Computed values

[r2SCAN+U] Li2Mg3MnO6 (C2/m): effective density of valence states at 300 K = 2.9e+20 per cm³, distance to the next valence band of its spin = 0.25 eV, distance to the valence top of the other spin = 0.10 eV
[r2SCAN+rVV10] C14H38N8NiO12 (P-1): effective density of valence states at 300 K = 5.1e+20 per cm³, distance to the next valence band of its spin = 0.88 eV, distance to the valence top of the other spin = 1.04 eV
[r2SCAN] barium superoxide (P21/c): effective density of valence states at 300 K = 3.3e+20 per cm³, distance to the next valence band of its spin = 0.00 eV, distance to the valence top of the other spin = 0.50 eV
[r2SCAN] BaRh(SO4)2 (P-1): effective density of valence states at 300 K = 6.4e+20 per cm³, distance to the next valence band of its spin = 0.17 eV, distance to the valence top of the other spin = 0.06 eV
[r2SCAN+U+rVV10] Mn3PtO8 (R-3m): effective density of valence states at 300 K = 1.9e+20 per cm³, distance to the next valence band of its spin = 0.10 eV, distance to the valence top of the other spin = 0.29 eV
[r2SCAN+rVV10] Rb2TaBr6 (Fm-3m): effective density of valence states at 300 K = 3.4e+20 per cm³, distance to the next valence band of its spin = 2.25 eV, distance to the valence top of the other spin = 2.23 eV
[r2SCAN+U] BiTiWO6 (C2): effective density of valence states at 300 K = 2e+20 per cm³, distance to the next valence band of its spin = 0.27 eV, distance to the valence top of the other spin = 1.16 eV
[r2SCAN+U] FeTi2(PO4)3 (R-3c): effective density of valence states at 300 K = 5.3e+20 per cm³, distance to the next valence band of its spin = 0.00 eV, distance to the valence top of the other spin = 1.65 eV